Simulation summary

Q: What does r2SCAN+U give for As3Fe2Li3O12 (space group P2_1/c, No. 14)?
A: The electron mass (along a) is 23 m_e.

Q: What does r2SCAN+rVV10 give for Cl5PuSc (space group C2/c, No. 15)?
A: The electron mass (along b) is 3.1 m_e, the electron mass (at 3° from a) is 3.3 m_e and the electron mass (at 3° from the normal to the ab plane) is 11 m_e.

Task: estimate the r²SCAN result for BaO7Sc2Sm2 (space group P4_2/mnm, No. 136).
Answer: electron mass (in the ab plane) 0.56 m_e and electron mass (along c) 20 m_e

Task: estimate the r2SCAN+rVV10 result for C3H3F3NNaO3S (space group Pnma, No. 62).
Answer: electron mass (along c) 3.3 m_e, electron mass (along b) 5.7 m_e and electron mass (along a) 6.7 m_e

Q: What does r2SCAN+rVV10 give for SrBiS2F (space group P4/nmm)?
A: The electron mass (in the ab plane) is 0.14 m_e and the electron mass (along c) is 14 m_e.

Task: estimate the r²SCAN result for β-ammonium lithium sulfate (space group Pna2_1, No. 33).
Answer: electron mass (along c) 0.59 m_e, electron mass (along b) 0.60 m_e and electron mass (along a) 0.62 m_e

Q: What does r2SCAN+rVV10 give for RbSe3Tl (space group Cmc2_1, No. 36)?
A: The electron mass (along a) is 0.24 m_e, the electron mass (along c) is 0.55 m_e and the electron mass (along b) is 7.3 m_e.

Q: What does r²SCAN give for Ga2Na4S5 (space group P2_1/c, No. 14)?
A: The electron mass (at 13° from the normal to the bc plane) is 0.30 m_e, the electron mass (along b) is 0.34 m_e and the electron mass (at 13° from c) is 0.35 m_e.